First-principles data

Compound, Symmetry, Method, Result
Ba5Ac2Nb16O40, P2/m, r2SCAN, volume of the unit cell 865.6 Å³; number of atoms in the cell 63; volume per atom 13.74 Å³
WSe5, "P-1, #2", r2SCAN+rVV10, volume of the unit cell (Z = 12) 1760 Å³; volume per atom 24.45 Å³